Simulation summary

r2SCAN meta-GGA gives orthorhombic PaBC in Cmcm a ΔEf of -0.7 eV atom⁻¹. r2SCAN+rVV10 gives tetragonal Sn4TeSe4 in I4/m a Drude plasma frequency of 3.61 eV, a root mean square (RMS) electron velocity on the Fermi surface of 5.75 ×10⁵ m/s, a product of electrical resistivity ρ and carrier mean free path λ of 23.5 ×10⁻¹⁶ Ω m², a lowest Drude plasma frequency of 3.45 eV, a largest principal plasma frequency of 3.90 eV and a ρλ along the most favorable axis of 19.6 ×10⁻¹⁶ Ω m².